First-principles data

Task: estimate the HSE06 result for Bi25FeO40 (space group P23).
Answer: computed band gap including spin-orbit coupling 2.29 eV

Task: estimate the r2SCAN+rVV10 result for NbTe2 (space group P63/mmc).
Answer: nearest-neighbour bond length d(Nb–Te) 2.80 Å